{"formula": "ZnCd2C3N6", "sg": "C2/m", "xc": "MS-B86bl", "volume of the unit cell [Å³]": 307.4, "number of formula units Z": 2}